Computed values

(010) Cu2O3 surface (Fdd2), 8.9 Å thin film by HLE16 => surface ionization energy 8.6 eV
Hg2MnF8 (C2/m) by r2SCAN+U => net moment 0.3 μB per atom
Al6WO12 (R-3), temperature: 300 by Boltzmann equation in PET-MAD, on a structure that the potential relaxed and DFT didn't => mean lattice thermal conductivity at 300 K by the Boltzmann equation in a learned potential 5.74 W/(m K), lattice thermal conductivity in its best direction at 300 K by the Boltzmann equation in a learned potential 6.64 W/(m K), lattice thermal conductivity in its worst direction at 300 K by the Boltzmann equation in a learned potential 5.29 W/(m K), ratio of the best direction's lattice thermal conductivity to the worst's at 300 K by the Boltzmann equation in a learned potential 1.25, mean lattice thermal conductivity with one isotope of each element at 300 K by the Boltzmann equation in a learned potential 5.75 W/(m K), mean width of the phonons, as a share of their frequency, at 300 K by the Boltzmann equation in a learned potential 2.44 %
Y4CSe3 (I4/mmm) by r2SCAN => unscreened plasma energy of free electrons 4.27 eV, least unscreened plasma energy over polarisations 3.48 eV, lowest plasmon 1.63 eV, width of clear window above plasmon 0.00 eV, sunlight absorbed by an opaque piece 57 %, daylight through a 10 nm film 64 %
Y6PtO12 (R-3), T/K = 300 by r2SCAN => frequency below which heat is carried (50%) 64 cm-1, frequency below which heat is carried (90%) 153 cm-1
Cs3Cu2O4 (Cmcm) by r2SCAN shifted to the HSE06 gap => calculated onset above band gap 0.05 eV, onset of direct absorption at 10 per μm 2.27 eV, direct absorption at 589 nm 0.00 per μm, efficiency of an ideal solar cell 0.5 μm thick by direct absorption 9.4 %
Al4CN2O (I-42m) by r2SCAN+D4 => lowest optical phonon at the zone centre (negative if imaginary) 317.6 cm⁻¹, mean electronic relative permittivity 4.612, long-wavelength refractive index (mean over directions) 2.148, birefringence (extraordinary less ordinary index) -0.014
Tl2PbI2Cl2 (I4/mmm) by r2SCAN => r2SCAN gap without the coupling 2.68 eV